RhRuBaAs2 in I-4m2, #119
functional: DFT (r2SCAN)
avg. Im ε_inter for λ from 800 to 2500 nm: 12

InPd3Sr2Sb4 in P-4m2, #115
functional: r²SCAN+rVV10
avg. Im ε_inter for λ from 800 to 2500 nm: 18

ZrRh5As in P4/mmm
functional: DFT (r2SCAN)
avg. Im ε_inter for λ from 800 to 2500 nm: 39

ordered Hf0.25Zr0.75Mo2 in R3m, #160
functional: DFT (r2SCAN)
avg. Im ε_inter for λ from 800 to 2500 nm: 38

Pd5GeSi in P4/mmm, #123
functional: DFT (r2SCAN)
avg. Im ε_inter for λ from 800 to 2500 nm: 50

NiGdBC in P4/nmm, #129
functional: DFT (r2SCAN)
avg. Im ε_inter for λ from 800 to 2500 nm: 20

Ti2Fe2Co2InGa in P-4m2
functional: DFT (r2SCAN)
avg. Im ε_inter for λ from 800 to 2500 nm: 39

Y4GaTeS2 in P2/m
functional: DFT (r2SCAN)
avg. Im ε_inter for λ from 800 to 2500 nm: 18

NbRu2Au in P4/mmm
functional: DFT (r2SCAN)
avg. Im ε_inter for λ from 800 to 2500 nm: 36

ordered YTa0.5Nb0.5Ge in P-4m2, #115
functional: DFT (r2SCAN)
avg. Im ε_inter for λ from 800 to 2500 nm: 17

Nb5Si3 in I4/mcm
functional: DFT (r2SCAN)
avg. Im ε_inter for λ from 800 to 2500 nm: 46

SnPt2Sr5 in I4/mcm, #140
functional: DFT (r2SCAN)
avg. Im ε_inter for λ from 800 to 2500 nm: 16

GaAgPd5 in P4/mmm, #123
functional: DFT (r2SCAN)
avg. Im ε_inter for λ from 800 to 2500 nm: 32

Ga3Rh2 in P-3m1, #164
functional: DFT (r2SCAN)
avg. Im ε_inter for λ from 800 to 2500 nm: 21

Cu4Tb3Si4 in Immm, #71
functional: DFT (r2SCAN)
avg. Im ε_inter for λ from 800 to 2500 nm: 19

InAu6Ca in Amm2, #38
functional: DFT (r2SCAN)
avg. Im ε_inter for λ from 800 to 2500 nm: 51

SnAg2Ca3 in P-3m1, #164
functional: DFT (r2SCAN)
avg. Im ε_inter for λ from 800 to 2500 nm: 39

GaPt4Pd4 in I4/mmm, #139
functional: DFT (r2SCAN)
avg. Im ε_inter for λ from 800 to 2500 nm: 56

AgPt3Ni2 in P4/mmm, #123
functional: DFT (r2SCAN)
avg. Im ε_inter for λ from 800 to 2500 nm: 50

In5Ir2La in Immm, #71
functional: DFT (r2SCAN)
avg. Im ε_inter for λ from 800 to 2500 nm: 34

Ru2NdB2 in Fddd, #70
functional: DFT (r2SCAN)
avg. Im ε_inter for λ from 800 to 2500 nm: 26

AlZn2Ta in P4/mmm, #123
functional: DFT (r2SCAN)
avg. Im ε_inter for λ from 800 to 2500 nm: 11

Rh6WMg5 in Immm, #71
functional: DFT (r2SCAN)
avg. Im ε_inter for λ from 800 to 2500 nm: 36

In5Au2Zr4 in P2/m, #10
functional: DFT (r2SCAN)
avg. Im ε_inter for λ from 800 to 2500 nm: 35